| Formula | Symmetry | Functional | Result |
|---|---|---|---|
| Dy2Ge2Mg | P4/mbm | r²SCAN | V_zz at the Mg nucleus -0.39 ×10²¹ V/m²; η_Q(Mg) 0.00; Mg NQCC (absolute value) 1.87 MHz; position of the highest-frequency peak in the magnesium NQR spectrum 0.562 MHz; V_zz at the Ge nucleus 9.58 ×10²¹ V/m²; η_Q(Ge) 0.84 |
| La2AgZn7 | P-4m2 | r²SCAN | V_zz at the La nucleus 6.61 ×10²¹ V/m²; η_Q(La) 0.48; La NQCC (absolute value) 32.9 MHz; position of the highest-frequency peak in the lanthanum NQR spectrum 6.89 MHz; V_zz at the Ag nucleus 5.21 ×10²¹ V/m²; η_Q(Ag) 0.00 |
| Al4GaLa2Pt3 | P-4m2 | r²SCAN | V_zz at the La nucleus 7.43 ×10²¹ V/m²; η_Q(La) 0.52; La NQCC (absolute value) 37.0 MHz; position of the highest-frequency peak in the lanthanum NQR spectrum 7.71 MHz; V_zz at the Ga nucleus -8.97 ×10²¹ V/m²; η_Q(Ga) 0.00 |
| KTlTe | Pnma | r2SCAN+rVV10 | V_zz at the Te nucleus -7.35 ×10²¹ V/m²; η_Q(Te) 0.45 |
| MnNb6Sn | Pm-3 | r²SCAN | V_zz at the Nb nucleus 9.81 ×10²¹ V/m²; η_Q(Nb) 0.78; Nb NQCC (absolute value) 75.9 MHz; position of the highest-frequency peak in the niobium NQR spectrum 12.0 MHz; V_zz at the Mn nucleus 0.00 ×10²¹ V/m²; V_zz at the Sn nucleus 0.00 ×10²¹ V/m² |
| Ba2RuPtGa6 | R-3m | r²SCAN | V_zz at the Ga nucleus -12.1 ×10²¹ V/m²; η_Q(Ga) 0.31; Ga NQCC (absolute value) 50.1 MHz; position of the highest-frequency peak in the gallium NQR spectrum 25.4 MHz |
| Pd3S2 | R32 | r²SCAN | V_zz at the S nucleus 1.46 ×10²¹ V/m²; η_Q(S) 0.00; S NQCC (absolute value) 2.45 MHz; position of the highest-frequency peak in the sulfur NQR spectrum 1.22 MHz |
| AsBa2CuP | Pmmn | r2SCAN+rVV10 | V_zz at the P nucleus -3.08 ×10²¹ V/m²; η_Q(P) 0.55 |